Calculated properties

r²SCAN run on D03 triiron silicide finished: unscreened plasma energy of free electrons = 6.29 eV, lowest plasmon = 21.48 eV, sunlight absorbed by an opaque piece = 40 %, daylight through a 10 nm film = 15 %, mean interband ε2 from 800 to 2500 nm = 10
r²SCAN run on MgAg6Al2 [P42/mnm] finished: unscreened plasma energy of free electrons = 7.02 eV, least unscreened plasma energy over polarisations = 6.81 eV, lowest plasmon = 9.04 eV, plasmonic quality −ε1/ε2 at 633 nm = 0.68, sunlight absorbed by an opaque piece = 23 %, daylight through a 10 nm film = 24 %
r²SCAN run on ordered Zr0.75Ti0.25N [Pm-3m] finished: unscreened plasma energy of free electrons = 7.10 eV, least unscreened plasma energy over polarisations = 6.71 eV, lowest plasmon = 3.03 eV, width of clear window above plasmon = 0.00 eV, plasmonic quality −ε1/ε2 at 633 nm = 6.2, sunlight absorbed by an opaque piece = 17 %
r²SCAN run on MoPt6Zn [P4/mmm] finished: unscreened plasma energy of free electrons = 3.21 eV, least unscreened plasma energy over polarisations = 2.82 eV, plasmonic quality −ε1/ε2 at 633 nm = 0.02, sunlight absorbed by an opaque piece = 33 %, daylight through a 10 nm film = 9 %, width of hyperbolic range = 0.00 eV